{"compound": "trigonal Ga1 H1 Na1 P1", "space_group": "P3m1", "method": "r2SCAN", "hole mass (in the ab plane) [m_e]": 0.36, "hole mass (along c) [m_e]": 42}
{"compound": "triclinic C7H13N3", "space_group": "P-1", "method": "r2SCAN+rVV10", "hole mass (at 14° from [101]) [m_e]": 2.1, "hole mass (at 25° from [11−1]) [m_e]": 3.1, "hole mass (at 19° from [1−10]) [m_e]": 8.6}